B2 NiMn (Pm-3m) / HISS / unit cell volume (2 atoms): 26.02 Å³
LaRh2Si2 (I4/mmm) / PET-MAD-S 1.6 (machine-learned potential) / unit cell volume: 177.1 Å³ / number of atoms in the cell: 10 / volume per atom: 17.71 Å³
Cs2SrUSe4 (P2/m) / r2SCAN+rVV10 / unit cell volume: 277.3 Å³ / number of formula units Z: 1
Ge2CTe6 (C222) / GGA-PBEsol / unit cell volume (Z = 2): 687.5 Å³
In4As3Se (I-42m) / r2SCAN+rVV10 / unit cell volume: 472.2 Å³ / number of atoms in the cell: 16
MnFe (P4/mmm) / GGA-PBEsol (remark: doubtful) / unit cell volume: 20.39 Å³ / number of atoms in the cell: 2
tetragonal BaPbO3 (I4/mcm) / GGA-PBE / unit cell volume (Z = 4): 338.2 Å³
LiScI4 (P2/m) / optB88-vdW / unit cell volume: 209.1 Å³ / number of formula units Z: 1 / volume per atom: 34.84 Å³
ZnIn3AsSe4 (P1) / r²SCAN / unit cell volume: 251.8 Å³ / number of formula units Z: 1 / volume per atom: 27.98 Å³
cotunnite HfO2 (Pnma) / PET-MAD-S 1.6 (machine-learned potential) / unit cell volume: 119.0 Å³ / number of formula units Z: 4 / volume per atom: 9.915 Å³
NiSi (Pmmn) / optPBE-vdW / unit cell volume (4 atoms): 47.75 Å³
TlLa11Nb4O28 (Pm) / HSE / unit cell volume (Z = 1): 660.4 Å³ / volume per atom: 15.01 Å³
enargite-type Cu3PSe4 / HSE / unit cell volume (16 atoms): 333.1 Å³ / volume per atom: 20.82 Å³
Rb2NaLiS2 (P-4m2) / GGA-PBEsol / unit cell volume (6 atoms): 151.9 Å³
CuZn2AlTe4 (Aem2) / HSE / unit cell volume: 907.5 Å³ / number of atoms in the cell: 32 / volume per atom: 28.36 Å³
CoF2 (Pbcn) / r2SCAN+U / unit cell volume: 138.6 Å³ / number of atoms in the cell: 12
HfZr5GaSb2 (Amm2) / r2SCAN+D3(BJ)-ATM / unit cell volume: 389.4 Å³ / number of formula units Z: 2
NbW5Mo6 (Immm) / r²SCAN / unit cell volume: 381.9 Å³ / number of atoms in the cell: 24 / volume per atom: 15.91 Å³
Fe3Pd2CuSb3 (Pm) / r²SCAN / unit cell volume: 300.2 Å³ / number of atoms in the cell: 18
CuPtSe2 (P-3m1) / r2SCAN+rVV10 / unit cell volume (Z = 1): 70.68 Å³
V2Ni3Pd (Pmm2) / GGA-PBEsol / unit cell volume (Z = 1): 70.60 Å³
LiZnSc4Ni2 (P4/mmm) / PET-OMat-S (machine-learned potential) / unit cell volume (8 atoms): 141.0 Å³
RaBaBr4 (P4/mmm) / r2SCAN+rVV10 / unit cell volume (Z = 1): 233.1 Å³ / volume per atom: 38.85 Å³
BC8 Ge / GGA-PBEsol / unit cell volume (16 atoms): 350.8 Å³
CsCl-type MnZn / r²SCAN / unit cell volume: 28.18 Å³ / number of formula units Z: 1
LaAu3C3 (P-3m1) / r²SCAN / unit cell volume: 976.6 Å³ / number of formula units Z: 8
NaSbTe2 (R-3m) / PBE+D3(BJ) / unit cell volume (hexagonal axes): 370.4 Å³ / number of formula units Z: 3
rynersonite (CaTa2O6) / r²SCAN / unit cell volume: 446.4 Å³ / number of atoms in the cell: 36
KBa3CuO4 (I4mm) / r²SCAN / unit cell volume: 369.4 Å³ / number of atoms in the cell: 18
Ti3Mn2In (P4/mmm) / r²SCAN / unit cell volume: 90.06 Å³ / number of atoms in the cell: 6
Na4CrSO8 (Amm2) / PET-MAD-S 1.6 (machine-learned potential) / unit cell volume: 360.8 Å³ / number of atoms in the cell: 28
Rb4SiO4 (P-1) / r²SCAN / unit cell volume (Z = 2): 361.6 Å³